DFT results

Within r2SCAN with HSE06 band edges, Sr on Ag's site in chalcopyrite AgAlS2 in I-42d (in the growth that favours it most) (remark: further charges may be stable) is found to have an energy of defect formation with the Fermi level at the gap centre of 1.52 eV.
A K substitutional on Ba (K_Ba) in BaLiAs in P-6m2 (at the defect's most favorable μ limit) was studied in r2SCAN+rVV10 with HSE06 band edges, where its energy of defect formation with the Fermi level at the gap centre equals 0.61 eV.
Within r2SCAN+rVV10 with HSE06 band edges, a F substitutional on Te (F_Te) in Cd2HgTe2Se in Cmc21 (at the defect's most favorable μ limit) is found to have an energy of defect formation with the Fermi level at the gap centre of 1.19 eV.
Within r2SCAN+rVV10 with HSE06 band edges, a Hg-on-S antisite defect (Hg_S) in alpha-HgS (at the defect's most favorable μ limit) (remark: further charges may be stable) is found to have an energy of defect formation with the Fermi level at the gap centre of 1.30 eV.
Within r2SCAN with HSE06 band edges, a N substitutional on O (N_O) in Na4GeO4 in P-1 (Wyckoff 2i, x = 0.35, y = 0.85, z = 0.93, growth conditions giving the defect its lowest formation energy) is found to have an energy of defect formation with the Fermi level at the gap centre of 1.83 eV.
A Ba substitutional on Rb (Ba_Rb) in TmRbP4O12 in P21/c (at the defect's most favorable μ limit) was studied in r2SCAN with HSE06 band edges, where its energy of defect formation with the Fermi level at the gap centre equals 0.71 eV.
Within r2SCAN+rVV10 with HSE06 band edges, a N substitutional on Te (N_Te) in Cd3Mg2TeS4 in I-4m2 (at the defect's most favorable μ limit) (remark: further charges may be stable) is found to have an energy of defect formation with the Fermi level at the gap centre of 2.34 eV.
Al vacancy in InGaAlSb3 in Imm2 (in the growth that favours it most) was studied in r2SCAN+rVV10 with HSE06 band edges, where its energy of defect formation with the Fermi level at the gap centre equals 1.73 eV.
Within r2SCAN+rVV10 with HSE06 band edges, a Br substitutional on Se (Br_Se) in orthorhombic SiSe2 (at the defect's most favorable μ limit) is found to have an energy of defect formation with the Fermi level at the gap centre of 1.40 eV.
A N substitutional on Te (N_Te) in BeZn3Te4 in I-42m (at the defect's most favorable μ limit) was studied in r2SCAN+rVV10 with HSE06 band edges, where its energy of defect formation with the Fermi level at the gap centre equals 2.65 eV.
Within r2SCAN with HSE06 band edges, a Zr substitutional on Lu (Zr_Lu) in Lu2Si2O7 in C2/m (at the defect's most favorable μ limit) is found to have an energy of defect formation with the Fermi level at the gap centre of -0.52 eV.
Within r2SCAN with HSE06 band edges, an Al monovacancy (V_Al) in Al4Sc2Sr6O15 in C2 (Wyckoff position 4c at (0.19, 0.04, 0.76), growth conditions giving the defect its lowest formation energy) (remark: further charges may be stable) is found to have an energy of defect formation with the Fermi level at the gap centre of 1.32 eV.
An O monovacancy (V_O) in Rb2In2Te6O16 in P-1 (Wyckoff 2i, x = 0.27, y = 0.89, z = 0.15, growth conditions giving the defect its lowest formation energy) was studied in r2SCAN with HSE06 band edges (remark: further charges may be stable), where its energy of defect formation with the Fermi level at the gap centre equals 1.50 eV.
C on O's site in W2O3(PO4)2 in Pnma (site 4c at 0.33 0.25 0.52, in the growth that favours it most) was studied in r2SCAN with HSE06 band edges (remark: further charges may be stable), where its energy of defect formation with the Fermi level at the gap centre equals 3.60 eV.
A Sn substitutional on Bi (Sn_Bi) in Bi2NdO4I in P4/mmm (at the defect's most favorable μ limit) was studied in r2SCAN with HSE06 band edges, where its energy of defect formation with the Fermi level at the gap centre equals 1.77 eV.
An As substitutional on S (As_S) in GaS in P-6m2 (most favourable growth environment for this defect, position 2i, (x, y, z) = (2/3, 1/3, 0.15)) was studied in r2SCAN+rVV10 with HSE06 band edges, where its energy of defect formation with the Fermi level at the gap centre equals 0.72 eV.